We ran r2SCAN+rVV10 with HSE06 band edges on the Cu₃TaSe₄(100) [P4̄3m]/CaS(100) [Fm3̄m] interface and found that its VBM of the film relative to the substrate is 0.169 eV and its CBM of the film relative to the substrate is -0.832 eV.

We ran r2SCAN+U on rhombohedral RbIn₂NpCl₆ (space group R3, rhombohedral) and found that its magnitude of the spin contribution to the neptunium magnetic moment in the presence of SOC is 3.56 μB and its total spin moment M_spin with spin–orbit coupling (SOC) is 3.88 μB per formula unit.

Measurements on Sb2Te3 (R-3m) find a thermal conductivity of 4 W/(m K) (in the basal plane, bulk, approximate) and a thermal conductivity of 1 W/(m K) (along c, bulk, approximate). When α-antimony telluride (temp. 300 K) is calculated with r2SCAN+rVV10, the κL along a is 2.0 W/(m·K), the lattice thermal conductivity κl in the b direction is 2.0 W/(m·K) and the c-axis lattice thermal conductivity is 0.68 W/(m·K).

When Ni2Pd4Cu3 (space group I4/mmm) (double counting: fixed, bands: pbesol, kelvin: 600) is calculated with PBEsol+DMFT at 600 K with a fixed double counting, paramagnetic, the DMFT spectral gap in the paramagnetic state is 0.0 eV, the maximum persistent local magnetic moment along one axis in the paramagnetic state (DMFT) is 0.64 μB and the largest single-axis instantaneous local moment from dynamical mean-field theory is 1.07 μB.